Simulation summary

Calculations on Fe$_{4}$Pt in No. 87 with r2SCAN, with independent particles yield a thin-film extinction coefficient (k) at λ = 248 nm of 2.33 and a film n at 248 nm of 1.38.
With r2SCAN, with independent particles, we obtain for Mg$_{2}$RuB$_{6}$ in No. 55 a thin-film extinction coefficient (k) at λ = 248 nm of 2.07 and a film n at 248 nm of 2.16.
Calculations on Bi$_{4}$WO$_{8}$Te in No. 46 with r2SCAN with the gap of HSE06, with independent particles yield a thin-film extinction coefficient (k) at λ = 248 nm of 1.80 and a film n at 248 nm of 2.79.
Calculations on LiMn$_{2}$Al$_{8}$ in No. 8 with r2SCAN, with independent particles yield a thin-film extinction coefficient (k) at λ = 248 nm of 3.24 and a film n at 248 nm of 1.38.
With r2SCAN+rVV10, with independent particles, we obtain for Er7Au2Te2 in C2/m a thin-film extinction coefficient (k) at λ = 248 nm of 1.72 and a film n at 248 nm of 2.27.